[r2SCAN-L] Pt2Si3 (space group P63/mmc): unit cell volume (Z = 2) = 161.6 Å³
[DFT-r2SCAN] BaGa2Ge2 (space group P-3m1): cell volume V (5 atoms) = 124.2 Å³
[DFT-r2SCAN] HfO (space group P-62m): unit cell volume (Z = 3) = 74.63 Å³
[DFT-PBEsol] InO4W (space group Cmmm): volume of the unit cell (12 atoms) = 144.4 Å³, volume per atom = 12.03 Å³
[r2SCANh] Ba2BiNdO6 (space group C2/m): cell volume V = 331.2 Å³, number of atoms in the cell = 20
[DFT-r2SCAN] BaHfS4Sr (space group Cmmm): conventional cell volume (Z = 4) = 748.9 Å³
[DFT-r2SCAN] Fe2Ga4Mo (space group I4/mmm): volume of the unit cell (Z = 2) = 215.9 Å³
[DFT-PBE] Mg3P2 (trimagnesium diphosphide) (space group Pn-3m): cell volume (10 atoms) = 218.2 Å³